First-principles data

r²SCAN+rVV10 with HSE06 band edges gives the $\mathrm{V_{Se}}$ defect in Cu$_2$GeHgSe$_2$Te$_2$ (C2) (in the growth regime where the defect forms most readily) a formation energy with Fermi level in mid gap of 1.13 eV.
r²SCAN with HSE06 band edges predicts that the $\mathrm{H_{i}}$ defect in GaIn$_3$O$_6$ (R$\bar{3}$) (in the growth regime where the defect forms most readily) has a formation energy with Fermi level in mid gap of -0.22 eV.
r²SCAN+rVV10 with HSE06 band edges predicts that the $\mathrm{Te_{Cd}}$ defect in Cd$_3$SeTe$_2$ (Cc) (4a site (0.0, 0.24, 0.52), most favorable growth conditions for the defect) has a formation energy with Fermi level in mid gap of 1.67 eV.
r²SCAN+rVV10 with HSE06 band edges gives Fe on Mg's site in MgHg2S3 (Cmc21) (in the growth that favours it most) (remark: further charges may be stable) a formation energy with Fermi level in mid gap of -0.15 eV.